Within DFT-PBEsol, cubic uranium arsenide (space group Pm-3m, No. 221) is found to have a cell volume V of 41.00 Å³ and a number of atoms in the cell of 2.
SrMnF4 (space group Cmcm) was studied in r2SCAN+U, where its cell volume V equals 374.9 Å³ and its number of formula units Z equals 4.
Within revPBE+D3(BJ), tetragonal indium lead sulfide InPbS₂ (space group P4/mmm, No. 123) is found to have a cell volume V (4 atoms) of 95.84 Å³.
Within MEAM (force field), tetragonal Mn-Fe-Co compound MnFe₂Co₃ (space group P4/mmm, No. 123) is found to have a cell volume V of 69.33 Å³, a number of atoms in the cell of 6 and a volume per atom of 11.55 Å³.